Calculated properties

With Stillinger-Weber (force field), we obtain for CdHg3S2TeSe [Amm2] a cell volume V of 445.0 Å³, a number of formula units Z of 2 and a volume per atom of 27.81 Å³.
With r2SCAN, we obtain for Mn2Pd [Cmcm] a conventional cell volume of 178.9 Å³, a number of formula units Z of 4 and a volume per atom of 14.91 Å³.
With PBEsol, we obtain for hexagonal titanium copper carbide (Ti2CuC) [P63/mmc, #194] a unit-cell volume (Z = 2) of 100.9 Å³.
Calculations on cubic strontium manganese fluoride (SrMnF6) [Fm-3m, #225] with r²SCAN+U yield a unit-cell volume (Z = 4) of 597.8 Å³.
Calculations on delta-Ni2Al3 [P-3m1, #164] with EAM (force field) yield a volume of the conventional unit cell of 78.67 Å³, a number of formula units Z of 1 and a volume per atom of 15.73 Å³.
Calculations on monoclinic lithium chromium oxide (Li5CrO4) [P2/m, #10] with r²SCAN+U yield a unit cell volume of 80.90 Å³ and a number of formula units Z of 1.
With PBEsol, we obtain for monoclinic gold tin bismuth antimonide (Au3Sn6BiSb2) [C2/m, #12] a conventional cell volume of 610.3 Å³ and a number of atoms in the cell of 24.
Calculations on orthorhombic Ag2CdSiS4 [Pmn21, #31] with r2SCAN yield a cell volume V of 355.7 Å³ and a number of atoms in the cell of 16.
With optB88-vdW, we obtain for tetragonal Mg-La-Ga compound MgLaGa2 [P4/mmm, #123] a cell volume of 95.38 Å³ and a number of formula units Z of 1.
Calculations on tetragonal Sr-Mg-Al compound SrMg6Al2 [P4/mmm, #123] with r2SCAN yield a unit cell volume of 219.2 Å³, a number of atoms in the cell of 9 and a volume per atom of 24.35 Å³.
With r2SCAN, we obtain for monoclinic Li2Ga2STe3 [C2, #5] a volume of the unit cell of 435.5 Å³ and a number of formula units Z of 2.
With HSE06, we obtain for hexagonal titanium niobium nitride (TiNb5N6) [P-62m, #189] a volume of the unit cell (Z = 1) of 123.1 Å³ and a volume per atom of 10.26 Å³.
With PBEsol, we obtain for fcc ScH2 a cell volume of 105.7 Å³ and a number of atoms in the cell of 12.
With PET-OMAD-S (machine-learned potential), we obtain for tetragonal Bi2O2Se [I4/mmm, #139] a unit cell volume of 181.9 Å³ and a number of atoms in the cell of 10.
With r2SCAN, we obtain for rhombohedral La-Pt compound La3Pt2 [R-3, #148] a conventional cell volume (hexagonal axes) of 1257 Å³, a number of formula units Z of 9 and a volume per atom of 27.92 Å³.
With LDA, we obtain for tetragonal CuSn2SbF8 [P4mm, #99] a unit-cell volume of 165.5 Å³ and a number of formula units Z of 1.
With r2SCAN, we obtain for monoclinic indium tantalum oxide (InTaO4) [C2/m, #12] a unit cell volume (24 atoms) of 341.7 Å³.
With PBEsol, we obtain for CaB2S4 [I4/m] a cell volume (Z = 2) of 251.3 Å³.
With r²SCAN+rVV10, we obtain for GeSi2S6 [C2/c] a volume of the unit cell (36 atoms) of 799.2 Å³.
Calculations on chalcopyrite CuInTe2 with PBEsol yield a unit-cell volume of 473.1 Å³ and a number of atoms in the cell of 16.
Calculations on orthorhombic MgGePb2N4 [Fmm2, #42] with optB88-vdW yield a cell volume of 531.2 Å³ and a number of atoms in the cell of 32.
With r²SCAN+rVV10, we obtain for delafossite-type CuTaN2 a cell volume V (hexagonal axes, 12 atoms) of 147.4 Å³ and a volume per atom of 12.28 Å³.
With r2SCAN, we obtain for rhombohedral Zr-Co-Al compound Zr12Co15Al32 [R-3m, #166] a volume of the unit cell (hexagonal axes) of 2611 Å³, a number of formula units Z of 3 and a volume per atom of 14.75 Å³.
Calculations on Fe3CuPtNi7 [Pmmm] with r²SCAN+rVV10 yield a volume of the unit cell of 135.6 Å³ and a number of formula units Z of 1.
With PBE, we obtain for hexagonal hafnium sulfide (Hf2S) [P63/mmc, #194] a unit cell volume (6 atoms) of 117.3 Å³.
Calculations on CaF2 [Fm-3m] with r2SCAN yield a cell volume (12 atoms) of 160.9 Å³ and a volume per atom of 13.41 Å³.
With PET-MAD-S 1.6 (machine-learned potential), we obtain for defect chalcopyrite ZnGa2Se4 [I-4, #82] a conventional cell volume (Z = 2) of 339.5 Å³.
Calculations on Ba2BeN2 [I4/mmm] with revTPSS yield a cell volume of 203.6 Å³ and a number of atoms in the cell of 10.
With r²SCAN+rVV10, we obtain for monoclinic CdMg4S2Te3 [Cm, #8] a conventional cell volume of 578.0 Å³, a number of formula units Z of 2 and a volume per atom of 28.90 Å³.
Calculations on orthorhombic SbTeI [Pnma, #62] with rev-vdW-DF2 yield a unit cell volume (12 atoms) of 425.3 Å³.
Calculations on zeta-Nb2O5 with PBE+D3(BJ) yield a cell volume V of 338.6 Å³ and a number of atoms in the cell of 28.
With AM05, we obtain for trigonal indium gallium aluminum antimonide (InGaAlSb3) [P3m1, #156] a conventional cell volume of 185.4 Å³ and a number of formula units Z of 1.